Computed values

When NiRh9Ir2 (space group P4/mmm, no. 123) is calculated with r2SCAN, the bulk modulus is 287 GPa.
When V2FePd6 (space group Fmmm, no. 69) is calculated with r2SCAN, the bulk modulus is 173 GPa.
When BaMg2NiGa (space group P4/mmm, no. 123) is calculated with r2SCAN, the bulk modulus is 47 GPa.
When SrNiSeO6 (space group P312, no. 149) (on the lattice of SrNiTeO6) is calculated with MACE-MPA-0+D3(BJ) (machine-learned potential), the bulk modulus is 11 GPa.
We ran r2SCAN on FeOSe (space group P21/c, no. 14) and found that its bulk modulus is 92 GPa.
When AlRu2O6 (space group P321, no. 150) is calculated with r2SCAN, the bulk modulus is 247 GPa.
When Ruddlesden-Popper Ba2ZrO4 (space group I4/mmm) is calculated with r2SCAN+rVV10, the bulk modulus is 121 GPa.
We ran r2SCAN on Ti2FeIrSb2 (space group R3m, no. 160) and found that its bulk modulus is 131 GPa.
We ran r2SCAN on Y12Co6Pd (space group Im-3, no. 204) and found that its bulk modulus is 52 GPa.
We ran r2SCAN on TiCu5Sn2 (space group P4/mmm) and found that its bulk modulus is 129 GPa.
We ran r2SCAN on SrPd2Si2 (space group P4/nmm) and found that its bulk modulus is 102 GPa.
When Ba2Ni2Ga3 (space group C2/m, no. 12) is calculated with r2SCAN, the bulk modulus is 61 GPa.
We ran r2SCAN+rVV10 on YInTe4 (space group I4/mcm, no. 140) and found that its bulk modulus is 36 GPa.
When CaInIrO6 (space group P-31c) is calculated with r2SCAN, the bulk modulus is 97 GPa.
We ran PBEsol on PtPbAsO6 (space group P312) and found that its bulk modulus is 99 GPa.
We ran r2SCAN on Fe3SnGe (space group R-3m, no. 166) and found that its bulk modulus is 94 GPa.
When Gd2O3 (Ia-3) is measured, the bulk modulus is 118 GPa (C-type cubic, Birch-Murnaghan fit with B0' = 13.9, high-pressure XRD). When gadolinium sesquioxide (Gd2O3) (space group Ia-3, no. 206) is calculated with r2SCAN, the bulk modulus is 141 GPa.
We ran r2SCAN on Sc3RuAl2 (space group P4/mmm, no. 123) and found that its bulk modulus is 101 GPa.
When Pt3Cu3Ga2 (space group Pmmm, no. 47) is calculated with r2SCAN, the bulk modulus is 195 GPa.
When Hf4Ru7Ge6 (space group Im-3m, no. 229) is calculated with r2SCAN, the bulk modulus is 210 GPa.
When CaPdBi (space group Pnma, no. 62) is calculated with r2SCAN+rVV10, the bulk modulus is 69 GPa.
When ZrNiCuAl (space group P-6m2, no. 187) is calculated with EAM (force field), the bulk modulus is 106 GPa.
When C23H32N4 (space group P1) is calculated with r2SCAN+rVV10, the bulk modulus is 11 GPa.
When LaPd8Al4 (space group I4/mmm, no. 139) is calculated with r2SCAN, the bulk modulus is 144 GPa.